{"compound": "Sr2Eu2P2O", "space_group": "I4/mmm, #139", "method": "r2SCAN+rVV10", "magnitude of C_Q(O) [MHz]": 2.62, "highest O NQR frequency [MHz]": 0.787}
{"compound": "AgTeS2O8", "space_group": "C2/m, #12", "method": "r2SCAN+rVV10", "magnitude of C_Q(S) [MHz]": 7.66, "highest S NQR frequency [MHz]": 3.98}
{"compound": "NaBeScTe3", "space_group": "Cmcm", "method": "r2SCAN+rVV10", "magnitude of C_Q(Be) [MHz]": 0.221, "highest Be NQR frequency [MHz]": 0.122, "principal EFG component V_zz at the Sc site [×10²¹ V/m²]": 2.28, "η of the EFG at Sc": 0.38, "magnitude of C_Q(Sc) [MHz]": 12.1, "highest Sc NQR frequency [MHz]": 2.56}
{"compound": "HfNiGa", "space_group": "P-62m", "method": "r2SCAN meta-GGA", "magnitude of C_Q(Ga) [MHz]": 11.7, "highest Ga NQR frequency [MHz]": 6.73}
{"compound": "Bi2Cu(SeO3)4", "space_group": "P21/c, #14", "method": "r2SCAN+U", "magnitude of C_Q(Cu) [MHz]": 49.0, "highest Cu NQR frequency [MHz]": 24.6}
{"compound": "BaSc2Ge3O10", "space_group": "P21/m", "method": "r2SCAN meta-GGA", "magnitude of C_Q(Sc) [MHz]": 17.6, "highest Sc NQR frequency [MHz]": 3.39}
{"compound": "ZrNbAl", "space_group": "I4/mmm", "method": "r2SCAN meta-GGA", "magnitude of C_Q(Nb) [MHz]": 76.3, "highest Nb NQR frequency [MHz]": 11.6, "principal EFG component V_zz at the Al site [×10²¹ V/m²]": -1.41, "η of the EFG at Al": 0.00, "magnitude of C_Q(Al) [MHz]": 4.98, "highest Al NQR frequency [MHz]": 1.49}
{"compound": "MnCrN2", "space_group": "I-42d, #122", "method": "r2SCAN meta-GGA", "magnitude of C_Q(Cr) [MHz]": 5.49, "highest Cr NQR frequency [MHz]": 2.75, "principal EFG component V_zz at the N site [×10²¹ V/m²]": 0.34, "η of the EFG at N": 0.16, "magnitude of C_Q(N) [MHz]": 0.169, "highest N NQR frequency [MHz]": 0.134}